Computed values

With DFT-LDA, we obtain for zinc hexafluorosilicate (P4/mmm) a unit-cell volume (8 atoms) of 109.1 Å³.
With HSE06 hybrid DFT, we obtain for Zr2Ti2Au (Cmmm) a cell volume V (20 atoms) of 392.2 Å³.
Calculations on neptunium arsenide (Fm-3m) with r2SCAN meta-GGA yield a cell volume of 209.2 Å³ and a number of atoms in the cell of 8.
With rVV10, we obtain for LaMnSi (P4/nmm) a unit cell volume (6 atoms) of 125.3 Å³.
Calculations on ThOF (P4/nmm) with r2SCAN meta-GGA yield a unit cell volume (Z = 2) of 93.96 Å³.
Calculations on Zr5Sn3S (P63/mcm) with r2SCAN meta-GGA yield a volume of the unit cell of 380.0 Å³ and a number of atoms in the cell of 18.
Calculations on Ti3SiB4 (P-6m2) with DFT (PBEsol) yield a unit cell volume of 80.72 Å³, a number of formula units Z of 1 and a volume per atom of 10.09 Å³.
With r2SCAN meta-GGA, we obtain for KCuS (Pnma) a volume of the unit cell (12 atoms) of 352.8 Å³.